DFT results

We ran LAK on PtAu₁₅ (space group No. 187) and found that its electronic density of states near the Fermi level (within about 0.4 eV) is 0.305 states/eV per atom. We ran r2SCAN on YBi(PO₄)₂ (space group No. 119) (remark: signs depend on the cell's orientation) and found that its r13 Pockels coefficient is 2.74 pm/V and its r51 Pockels coefficient is 0.22 pm/V. We ran r2SCAN+rVV10 on Fr₅Pt₃N₃ (space group No. 189) and found that its ε″ (interband, 0.5 eV) is 0.00, its ε″ (interband, 0.75 eV) is 0.09, its ε″ (interband, 1 eV) is 2.4, its ε″ (interband, 1.25 eV) is 1.5, its ε″ (interband, 1.5 eV) is 1.8 and its ε″ (interband, 2 eV) is 1.7. When CdAs₂O₆ (space group No. 162) is calculated with HISS, the band gap calculated with HISS is 5.29 eV and the computed Eg^dir − Eg (HISS) is 0.56 eV.